DFT results

Compound & Space group & Functional & Total magnetic moment [μB/formula unit] \\
\hline
As4Se6 & Fd-3m & r²SCAN+rVV10 & 0.00 \\
Na2In3Ge & Cm & DFT-r2SCAN & 0.00 \\